Computed values

We ran DFT-LDA on CdAgY4 (space group P4/mmm) and found that its volume of the conventional unit cell (Z = 1) is 153.3 Å³.